Computed values

When the niobium carbide Nb2C [P-3m1] is calculated with r2SCAN+rVV10, the mass density is 7.80 g/cm3, the E_hull (compound itself excluded from the hull) is 11 meV/atom, the atomization energy per atom is 7.68 eV per atom and the density of states at the Fermi level is 0.28 per eV per atom. As measured, it has a density of 7.85 g/cm³ (Mo2C type, x-ray). As measured, Nb2C (hexagonal, P63/mmc) has a cohesive energy of 8.1 eV per atom (atomization energy from thermochemical data at 298 K).
We ran r2SCAN+rVV10 on the calcium tin selenide Ca3Sn4Se7 [I4/mmm] and found that its mass density is 5.13 g/cm3 and its atomization energy per atom is 4.05 eV per atom.
We ran r²SCAN on the titanium niobium rhenium carbide TiNb3Re4C2 [P4mm] and found that its mass density is 13.07 g/cm3, its atomization energy per atom is 7.35 eV per atom and its density of states at the Fermi level is 0.33 per eV per atom.
When GeNb3S6 [P63/mcm] is calculated with r2SCAN+rVV10, the mass density is 4.63 g/cm3, the E_hull (compound itself excluded from the hull) is -12 meV/atom, the atomization energy per atom is 5.42 eV per atom and the density of states at the Fermi level is 0.29 per eV per atom. In the lab, GeNb3S6 (2H-NbS2 superstructure, hexagonal) shows a density of 4.64 g/cm³ (calculated from lattice parameters, X-ray).
When CCd2F2N2 [C2/m] is calculated with r²SCAN, the mass density is 4.95 g/cm3, the E_hull (compound itself excluded from the hull) is 36 meV/atom and the atomization energy per atom is 4.06 eV per atom.
We ran GGA-PBE on Cs3GeTe3 [C2/m] and found that its mass density is 4.16 g/cm3, its E_hull (compound itself excluded from the hull) is -52 meV/atom and its atomization energy per atom is 2.72 eV per atom.
We ran r²SCAN on intermetallic MoGa4 [Im-3m] and found that its mass density is 6.26 g/cm3, its atomization energy per atom is 3.57 eV per atom and its density of states at the Fermi level is 0.04 per eV per atom.
We ran PBE+D3 on LiTa2Se4 [P-3m1] and found that its mass density is 8.61 g/cm3 and its density of states at the Fermi level is 0.45 per eV per atom.
We ran r²SCAN on intermetallic Ru2ZrIn [Fm-3m] and found that its mass density is 10.10 g/cm3, its E_hull (compound itself excluded from the hull) is 25 meV/atom, its atomization energy per atom is 5.61 eV per atom and its density of states at the Fermi level is 1.00 per eV per atom.
We ran r2SCAN+rVV10 on AlSiTe3 [P-31m] and found that its mass density is 4.99 g/cm3, its E_hull (compound itself excluded from the hull) is -26 meV/atom and its atomization energy per atom is 3.54 eV per atom.
We ran r²SCAN on the lithium iron palladium nitride LiFe6PdN2 [Cmme] and found that its mass density is 7.12 g/cm3, its E_hull (compound itself excluded from the hull) is 39 meV/atom, its atomization energy per atom is 4.49 eV per atom and its density of states at the Fermi level is 0.36 per eV per atom.
We ran r²SCAN on the yttrium fluoride YF3 [Fm-3m] and found that its mass density is 5.751 g/cm3, its mean nearest-neighbour (NN) spacing is 2.392 angstrom, its a-axis lattice constant is 5.523 angstrom and its Y-site bond length averaged over the 8 nearest neighbours is 2.392 angstrom. In experiments on YF3 (Pnma), the density is 5.069 g/cm³.
We ran r²SCAN on the zirconium vanadium hydride ZrV2H4 [I4_1/a] and found that its mass density is 5.64 g/cm3, its E_hull (compound itself excluded from the hull) is 38 meV/atom, its atomization energy per atom is 3.86 eV per atom and its density of states at the Fermi level is 0.47 per eV per atom.
We ran r²SCAN on the uranium silicide U10Si9 [C2/m] and found that its mass density is 12.55 g/cm3, its atomization energy per atom is 5.43 eV per atom and its density of states at the Fermi level is 0.99 per eV per atom.
When I4STl6 [P4/mnc] is calculated with r2SCAN+rVV10, the mass density is 7.31 g/cm3, the E_hull (compound itself excluded from the hull) is -11 meV/atom and the atomization energy per atom is 2.74 eV per atom.
We ran r2SCAN+rVV10 on Bi2PbPo2Te2 [R-3m] and found that its mass density is 8.69 g/cm3, its E_hull (compound itself excluded from the hull) is -14 meV/atom and its atomization energy per atom is 2.88 eV per atom.
When As2Fe6Si [P-62m] is calculated with GGA-PBE, the mass density is 7.72 g/cm3, the atomization energy per atom is 4.59 eV per atom and the density of states at the Fermi level is 0.81 per eV per atom.
When SrInTa2O6 [Fm-3m] is calculated with r²SCAN, the mass density is 8.36 g/cm3, the E_hull (compound itself excluded from the hull) is 215 meV/atom, the atomization energy per atom is 6.47 eV per atom and the density of states at the Fermi level is 0.18 per eV per atom.
When Al3BC3 [P6_3/mmc] is calculated with r²SCAN, the mass density is 2.67 g/cm3, the E_hull (compound itself excluded from the hull) is 6 meV/atom and the atomization energy per atom is 5.90 eV per atom. Experimentally, Al3BC3 (phase not stated) has a density of 2.58 g/cm³ (ceramic).
We ran r²SCAN on LiP3Si2 [Cc] and found that its mass density is 2.29 g/cm3, its E_hull (compound itself excluded from the hull) is 4 meV/atom and its atomization energy per atom is 3.88 eV per atom.
When the sodium silver bismuth oxide Na2AgBiO4 [P2/m] is calculated with r²SCAN, the mass density is 6.27 g/cm3, the E_hull (compound itself excluded from the hull) is 26 meV/atom and the atomization energy per atom is 3.50 eV per atom.
We ran r2SCAN+rVV10 on the sodium titanium sulfide Na2TiS3 [C2/m] and found that its mass density is 2.74 g/cm3, its E_hull (compound itself excluded from the hull) is -45 meV/atom and its atomization energy per atom is 4.25 eV per atom.
We ran r²SCAN on the sodium gold fluoride Na2AuF5 [Immm] and found that its mass density is 5.00 g/cm3 and its atomization energy per atom is 3.34 eV per atom.
We ran GGA-PBE on O5PV2 [Fddd] and found that its mass density is 3.89 g/cm3, its E_hull (compound itself excluded from the hull) is 33 meV/atom, its atomization energy per atom is 5.89 eV per atom and its density of states at the Fermi level is 0.72 per eV per atom.